First-principles data

When the (211) surface of SrCu3Ru4O12 (space group Im-3) (ending in O over O) is calculated with DFT (r2SCAN), the work function is 4.18 eV.
When tetragonal MgCoGa$_2$ (space group No. 139) is calculated with r2SCAN+rVV10, the width of the photon-energy range with indefinite permittivity is 0.00 eV, the chroma C* is 6, the L* value is 76, the CIE a* is 2, the b* component in CIE L*a*b* color space is -5 and the lowest principal plasma energy is 3.29 eV.
We ran r2SCAN+rVV10 on cubic BaF$_2$(111)/orthorhombic SiS$_2$(100) and found that its work of separation per unit area is 0.15 J m-2, its shortest nearest-neighbor distance across the interface is 3.12 angstrom and its interface dipole potential is 0.13 eV.
We ran DFT (r2SCAN) on alpha-Ba$_2$ZrF$_8$ and found that its r²SCAN fraction of the positive part of CTE(300 K) compensated by modes with γ$_i$ < 0 is 1 %.